Calculated properties

| Compound | Symmetry | System | Functional | Result |
|---|---|---|---|---|
| Cu2ZnSiS4 | Pnma | P on S's site | r²SCAN+rVV10 | acceptor emission bandwidth at RT 0.15 eV |
| LiZn2AlTe4 | #62 | Sb at the Te position | r²SCAN+rVV10 | acceptor emission bandwidth at RT 0.44 eV; Huang-Rhys factor of the defect 43.1 |